Computed values

Q: What does OFR2 give for tetragonal Ir₅RuSi₄Ta₂ (space group I4/mmm)?
A: The unit cell volume (24 atoms) is 329.6 Å³ and the volume per atom is 13.73 Å³.

Task: estimate the r2SCAN result for RbMn2AsTe (space group I4mm).
Answer: unit cell volume 279.3 Å³ and number of atoms in the cell 10

Q: What does WC give for tetragonal Al₄LaTi₂ (space group I4/mmm)?
A: The unit cell volume is 262.0 Å³, the number of atoms in the cell is 14 and the volume per atom is 18.72 Å³.

Task: estimate the LAK result for tetragonal As₅Ga₂In₃ (space group I-4m2).
Answer: unit cell volume 550.3 Å³, number of formula units Z 2 and volume per atom 27.51 Å³